## MnHgH₆ in No. 12
SCAN+rVV10 results
density of states within about 0.2 eV of the Fermi level: 0.096 states/eV per atom
spin polarisation near the Fermi level: -10.09 %
largest spin moment on one atom: 3.088 μB